First-principles data

SnSi2Ge3C2 in Pmm2 | GFN1-xTB (tight binding) | conventional cell volume (8 atoms): 125.9 Å³ | volume per atom: 15.74 Å³
Al2SiTe in I-42d | r²SCAN+rVV10 | conventional cell volume (16 atoms): 419.5 Å³
Y3ScSi2 in Immm | DFT (r2SCAN) | unit cell volume (Z = 2): 290.5 Å³
HgZn3S3Se in R3m | PET-OMAD-S (machine-learned potential) | volume of the unit cell (hexagonal axes, 24 atoms): 513.8 Å³
Fe4Co3Mn in Cmmm | DFT (r2SCAN) | unit-cell volume: 186.5 Å³ | number of atoms in the cell: 16 | volume per atom: 11.66 Å³
PtRh3 in Cmmm | DFT (LDA) | unit cell volume: 109.2 Å³ | number of formula units Z: 2
Sc3Ir2Cu in P4/mmm | vdW-DF3-opt1 | unit cell volume (Z = 1): 98.44 Å³
Ba3PtO4 in P4/mbm | r²SCAN+rVV10 | unit cell volume (16 atoms): 298.7 Å³
In2SeS2 in Cc | DFT (r2SCAN) | volume of the unit cell: 558.6 Å³ | number of formula units Z: 4
Ag3ZnGa2 in Pmmn | DFT (r2SCAN) | volume of the unit cell: 198.2 Å³ | number of formula units Z: 2 | volume per atom: 16.52 Å³
Na2ThBr3Cl3 in P31m | rVV10 | unit cell volume: 273.8 Å³ | number of atoms in the cell: 9
Ti3CN2 in I4/mmm | PET-OMat-S (machine-learned potential) | volume of the unit cell (12 atoms): 117.6 Å³
Ti3RhC2 in P63/mmc | DFT (r2SCAN) | conventional cell volume: 142.2 Å³ | number of formula units Z: 2
TlReS4 in I41/amd | PET-OMAD-S (machine-learned potential) | unit cell volume: 680.0 Å³ | number of formula units Z: 4
CuSc2O4 in P4/mmm | DFT (r2SCAN) | cell volume (Z = 1): 76.79 Å³
Sc2Hf4O11 in P1 | DFT-PBE | cell volume V (Z = 1): 210.8 Å³ | volume per atom: 12.40 Å³
HfTiC2 in P4/mmm | DFT-PBE | conventional cell volume: 45.89 Å³ | number of formula units Z: 1
HfTaSiGe in Pmn21 | PET-OMat-S (machine-learned potential) | cell volume (Z = 2): 141.3 Å³
CdZn3Se4 in Pm | DFT (r2SCAN) | volume of the unit cell: 193.5 Å³ | number of formula units Z: 1 | volume per atom: 24.18 Å³
TaW3 in Immm | DFT-PBEsol | unit-cell volume: 128.4 Å³ | number of atoms in the cell: 8 | volume per atom: 16.06 Å³
ScGe in P-62m | DFT (r2SCAN) | volume of the unit cell: 253.0 Å³ | number of atoms in the cell: 12 | volume per atom: 21.08 Å³
SbAlBr6 in C2/m | r²SCAN+D3(BJ) | conventional cell volume: 1105 Å³ | number of atoms in the cell: 32
Hg2Zn3S2Te3 in R3m | DFT-PBEsol | unit cell volume (hexagonal axes): 802.5 Å³ | number of formula units Z: 3 | volume per atom: 26.75 Å³
CaPbAg4Ge2S8 in P222 | PET-OMAD-S (machine-learned potential) | unit cell volume: 339.5 Å³ | number of formula units Z: 1 | volume per atom: 21.22 Å³